## Nd5Cu5O13 in P2/m
r2SCAN meta-GGA results
maximum atomic-sphere spin moment excluding 4f moments: 0.58 Bohr magnetons